DFT results

| formula | theory | remark | result | experiment |
|---|---|---|---|---|
| amorphous Ga0.8Zr0.2O1.6/SiGe3 stack | r2SCAN with hybrid band edges | a learned potential made the glass; this method failed its lab check | conduction band offset (barrier for electrons) 0.645 eV; valence band offset (barrier for holes) 3.663 eV | - |
| Dy on GaAs(001) | r2SCAN with HSE06 band edges | this method failed a lab check: a barrier's change between two contacts on one III–V crystal; this method failed a lab check: a barrier's change between two nitrides or other such compounds on Si or Ge; 4f levels left out | n-type SBH 0.283 eV; p-type SBH 0.943 eV | Dy on GaAs: Schottky barrier for electrons 0.85 eV (single crystal, (100) face, n-type, I-V) |
| amorphous Hf0.6Ti0.4O1.45N0.36 on GaN | r2SCAN with hybrid band edges | a learned potential made the glass; this method failed a lab check: barrier for electrons | conduction band offset (barrier for electrons) 0.704 eV | - |
| In2O3(0001) (corundum type)/Re(0001) interface | r2SCAN+rVV10 with HSE06 band edges | - | n-type SBH -0.239 eV | - |
| P63/mmc Cr2AlC(0001) on Pnma Ca2Ge(011) | r2SCAN+rVV10 with HSE06 band edges | this method failed a lab check: a barrier's change between two metals on one substrate | n-type SBH 0.69 eV; p-type SBH 0.00 eV | - |
| LaRh3/AlP(001) | r2SCAN with HSE06 band edges | this method failed its lab check | n-type SBH 0.77 eV; p-type SBH 1.48 eV | - |
| YCu5 on 3C-SiC(110) | r2SCAN with HSE06 band edges | this method failed its lab check | n-type SBH 0.76 eV; p-type SBH 1.46 eV | - |
| V/AlN(000-1) | r2SCAN with HSE06 band edges | this method failed its lab check | n-type SBH 1.66 eV; p-type SBH 3.95 eV | - |
| Pnma TiSi(210) on I41/a ZrGeO4(001) | r2SCAN+rVV10 with HSE06 band edges | this method failed a lab check: a barrier's change between two metals on one substrate | n-type SBH 1.19 eV; p-type SBH 4.63 eV | - |
| amorphous Hf0.7Nb0.3O1.56N0.39/SiGe3 stack | r2SCAN with hybrid band edges | a learned potential made the glass; this method failed its lab check | conduction band offset (barrier for electrons) 0.993 eV; valence band offset (barrier for holes) 2.296 eV | - |
| PdAs2(110) contact to cubic C(110) | r2SCAN+rVV10 with HSE06 band edges | this method failed a lab check: a barrier's change between two metals on one substrate | n-type SBH 3.97 eV; p-type SBH 1.33 eV | - |
| amorphous La2Si2O7/InAlAs2 stack | r2SCAN with hybrid band edges | a learned potential made the glass; this method failed its lab check | conduction band offset (barrier for electrons) 2.53 eV; valence band offset (barrier for holes) 2.861 eV | - |